{"formula": "NaY2AgS4", "sg": "Imma", "xc": "HSE06 hybrid DFT", "calculated bandgap energy [eV]": 2.7}
{"formula": "ScPd₃Au₃", "sg": "R3̄, #148", "xc": "HSE06 hybrid DFT", "calculated bandgap energy [eV]": 0.0}
{"formula": "cubic perovskite caesium manganese chloride", "xc": "HSE06 hybrid DFT", "calculated bandgap energy [eV]": 5.3}
{"formula": "Rb₂BaCd₂Se₄", "sg": "C2/m, #12", "xc": "MGGAC", "calculated bandgap energy [eV]": 2.4}
{"formula": "CaZrSi₂O₇", "sg": "C2, #5", "xc": "PBE0", "calculated bandgap energy [eV]": 7.4}
{"formula": "Pb2MnCl6", "sg": "P42/mnm", "xc": "HSE06 hybrid DFT", "calculated bandgap energy [eV]": 4.3}
{"formula": "LaYTeS", "sg": "R3m", "xc": "HSE06 hybrid DFT", "calculated bandgap energy [eV]": 0.0}
{"formula": "K₂SnSi₆O₁₅", "sg": "P1̄, #2", "xc": "HSE06 hybrid DFT", "calculated bandgap energy [eV]": 6.3}
{"formula": "CdGeAsP", "sg": "I212121", "xc": "DD-RSH-CAM with spin-orbit coupling", "calculated bandgap energy [eV]": 1.1}
{"formula": "AgAlTe2", "sg": "I-42d", "xc": "HSE06 hybrid DFT", "calculated bandgap energy [eV]": 2.1, "observed": "band gap 2.2 eV (chalcopyrite)"}
{"formula": "PbSi5", "sg": "C2/m", "xc": "HSE06 hybrid DFT", "calculated bandgap energy [eV]": 0.6}
{"formula": "Ce₄OS₄Cl₂", "sg": "Cmc2₁, #36", "xc": "r2SCAN meta-GGA", "calculated bandgap energy [eV]": 0.8}
{"formula": "La₂Zr₂O₇ (lanthanum zirconium oxide)", "sg": "C2/m, #12", "xc": "HSE06 hybrid DFT", "calculated bandgap energy [eV]": 5.6}
{"formula": "TiAt2Br", "sg": "Amm2", "xc": "HSE06 hybrid DFT", "calculated bandgap energy [eV]": 1.5}
{"formula": "C₈H₁₅N₃O₃S", "sg": "P1̄, #2", "xc": "HSE06 hybrid DFT", "calculated bandgap energy [eV]": 4.2}
{"formula": "MnP₃O₉ (manganese tris(metaphosphate))", "sg": "P1̄, #2", "xc": "HSE06 hybrid DFT", "calculated bandgap energy [eV]": 3.5}
{"formula": "KLi₂Bi", "sg": "Pmmn, #59", "xc": "HSE06 hybrid DFT", "calculated bandgap energy [eV]": 0.8}
{"formula": "Cs2Cd3ZnF12", "sg": "R-3m", "xc": "HSE06 hybrid DFT", "calculated bandgap energy [eV]": 0.0}
{"formula": "Cs₄La₃SmSe₈", "sg": "R3̄m, #166", "xc": "r2SCAN+rVV10", "remark": "4f levels left out", "calculated bandgap energy [eV]": 2.4}
{"formula": "Ba₂Ni₂Pd₂Sb₃", "sg": "I4̄m2, #119", "case": "in the Ba₂Pt₂Pd₂Sb₃ lattice", "xc": "HSE06 hybrid DFT", "calculated bandgap energy [eV]": 0.0}
{"formula": "Ba3Sn2O7", "sg": "Cmmm", "case": "-2.4% biaxial strain in the (100) plane, other dimensions held", "xc": "DFT (PBEsol)", "calculated bandgap energy [eV]": 2.1}
{"formula": "Ti₂Rh", "sg": "I4/mmm, #139", "xc": "DFT-LDA", "calculated bandgap energy [eV]": 0.0, "observed": "Ti2Rh (phase not stated): band gap 0 eV (a metal, no gap)"}
{"formula": "NaCuTe", "sg": "P4/nmm, #129", "xc": "HSE06 hybrid DFT", "calculated bandgap energy [eV]": 1.6}
{"formula": "K₂TbTmS₄", "sg": "P2/m, #10", "xc": "HSE06 hybrid DFT", "remark": "4f levels left out", "calculated bandgap energy [eV]": 3.2}